DFT results

formula	symmetry	system	method	remark	result	experiment
C15H22O2	P21	-	r2SCAN+rVV10	-	formation energy per atom -0.2 eV atom⁻¹	-
CrVWO6	P-31c	-	r2SCAN+U	-	avg. Bader vol. (Cr) 7.6 Å³; avg. Bader vol. (V) 8.1 Å³; avg. Bader vol. (W) 8.4 Å³; avg. Bader vol. (O) 11.7 Å³	-
lacunar spinel GaMo4S8	No. 216	-	HSE06+D3	-	calculated smallest valence-to-conduction band separation at the same k-point 1.03 eV	-
Sr4CaO5	No. 87	CB electrons	r2SCAN+SOC	-	Seebeck coefficient α for a doping density of 1e+18/cm³ at 900 K -662 μV K⁻¹; Seebeck coefficient α for a doping density of 1e+19/cm³ at 900 K -464 μV K⁻¹; Seebeck coefficient α for a doping density of 1e+20/cm³ at 900 K -269 μV K⁻¹; Seebeck coefficient α for a doping density of 1e+21/cm³ at 900 K -96 μV K⁻¹	-
Mn2BrCl5	No. 38	-	r2SCAN+U+rVV10	-	magnetic polarization J 0.48 T; spin polarization at E_F 100 %	-
Ag2Au9Ga4	No. 164	-	r²SCAN	-	density of states at the Fermi energy including spin-orbit interaction 0.33 per eV per atom	-
CsLaGe2O6	C2/c	-	r²SCAN	-	effective mass of electrons at an angle of 3° to the crystallographic c axis 0.41 m₀; m_e* (3° from a*) 0.60 m₀; electron effective mass along b 0.61 m₀	-
EuHfGe2O7	No. 5	-	r²SCAN	-	minimum Ge–O interatomic distance 1.73 Å; minimum Hf–O interatomic distance 2.05 Å; minimum Eu–O interatomic distance 2.39 Å	-
RhPdInSn	No. 216	-	r²SCAN	-	incompressibility 145 GPa	-
CaGe	No. 63	-	r²SCAN	-	mean on-site force constant Φ_ii of Ca 69 N/m; mean on-site force constant Φ_ii of Ge 93 N/m	-
Sr2GaSnN	No. 11	-	r2SCAN+rVV10	-	DOS(E_F) 0.056 per eV per atom	-
Sn4SeTe3	R-3m	-	r²SCAN	-	wavenumber of the lowest-lying optical phonon at the Brillouin zone centre (negative if imaginary) -49.95 cm⁻¹	-
Sr2AuGa4Ge3	No. 115	-	r²SCAN	-	width of the energy range where the principal components of Re ε differ in sign 0.10 eV; interband ε_2 averaged over 800–2500 nm 30	-
Ti2WC3	No. 12	-	r²SCAN	-	bare plasma frequency ω_pl 4.68 eV; RMS Fermi velocity 5.19 ×10⁵ m/s; electrical resistivity times electron MFP 12.8 ×10⁻¹⁶ Ω m²; minimum plasma energy ħω_p 4.28 eV; maximum plasma energy ħω_p 5.07 eV; ρ_0λ along the best axis 10.9 ×10⁻¹⁶ Ω m²	-
Cs2CeAg2S4	No. 12	-	r2SCAN+rVV10	-	energy above the convex hull 0.0 meV atom⁻¹; cohesive energy 4.06 eV atom⁻¹; density 5.13 g/cm³	-
BaZnIn3	No. 107	-	r²SCAN	-	per-atom electron population of the occupied In(5p) states 2.5; DOS-weighted average of E − E_F over occupied In 5p states -2.63 eV	-
TiO2(B)	C2/m	+1% uniaxial strain along [001]	HSE	-	calculated lowest direct bandgap 4.577 eV	unstrained TiO2 (anatase, I41/amd): smallest direct gap 3.5 eV
MgIrZn	No. 74	-	r²SCAN	-	per-atom electron population of the occupied Ir(5d) states 8.5; DOS-weighted average of E − E_F over occupied Ir 5d states -2.54 eV; per-atom electron population of the occupied Zn(3d) states 9.9; DOS-weighted average of E − E_F over occupied Zn 3d states -7.48 eV	-
CrSeI	No. 59	2D sheet, thickness of 3 layers	rVV10	-	cleavage energy 0.3 J/m^2	-
yttrium(III) selenide	No. 70	zirconium atom occupying an yttrium lattice site, 16g site at (0.12, 0.12, 0.04), under growth conditions most favorable to the defect	r2SCAN+rVV10 with HSE06 band edges	further charges may be stable	defect formation energy with E_F halfway between the VBM and CBM -0.30 eV	-
CeAg2CuCl8	No. 2	-	r2SCAN+U+rVV10	-	centre of gravity of the occupied Cu 3d states with respect to the top of the valence band -3.56 eV; per-atom electron population of the occupied Cl(3p) states 5.4; centre of gravity of the occupied Cl 3p states with respect to the top of the valence band -2.67 eV	-
KPb2Br5	No. 140	(112)-oriented surface, outermost layer a half layer of Br, subsurface Br	r2SCAN+rVV10	-	displacement of surface bromine atoms away from the middle of the slab 0.06 Å	-
NiMnTeS	No. 160	-	HSE	-	calculated band gap E_g 0.0 eV	-
Ca7NbSi2N9	No. 11	(010)-oriented surface, outermost layer Ca, subsurface 2 Ca, from the bulk band edges	r²SCAN	-	surface electron affinity (EA) 0.3 eV	-
YMn3(BO3)4	No. 146	-	r2SCAN+U	-	average electron effective mass 2.00 m₀	-
TiFeGe	P-62m	-	r2SCAN+SOC	-	μ_orb of Ti (spins ∥ [120]) 0.000 μB	-
4H-silicon carbide	-	gallium atom occupying a silicon lattice site	HSE	shallow levels aren't counted	highest stable charge state q_max 0 e; minimum stable charge -1 e	-
La2GaZn2Ge	No. 187	-	HSEsol+SOC	-	calculated band gap E_g 0.0 eV	-
Hf2SeS3	No. 164	for T = 600 K	r2SCAN+rVV10	-	wavenumber below which modes carry 50% of the heat in a polycrystal with 100 nm grains 49 cm⁻¹; wavenumber below which modes carry 90% of the heat in a polycrystal with 100 nm grains 115 cm⁻¹	-
MoCoSi	No. 63	-	r²SCAN	-	incompressibility 281 GPa	-
Ga2GeSi5As2	No. 166	temperature: 300, bands: hse06, doping: 20	Boltzmann transport at a constant relaxation time (r2SCAN's bands fitted to HSE06's, with spin-orbit coupling)	-	S (n-type, 10²⁰ cm⁻³, 300 K, constant τ) -107 μV K⁻¹; electron m*_cond at n = 10²⁰ cm⁻³ and 300 K 0.29 m₀; Fermi surface complexity factor at 300 K for an electron concentration of 10²⁰ cm⁻³ 5.0; power factor S²σ at optimal electron doping at 300 K for a relaxation time of 10 fs 11.2 μW/(cm K²); doping-optimised n-type power factor along the most favourable axis at 300 K for a 10 fs scattering time 16.8 μW/(cm K²); thermoelectric power factor (PF) anisotropy ratio, best/worst axis, with electron doping optimized for the best axis (T = 300 K) 430.0	-
cubic pyrochlore calcium pyrotantalate	-	-	r²SCAN	-	splitting of the top two valence bands 0.00 eV	-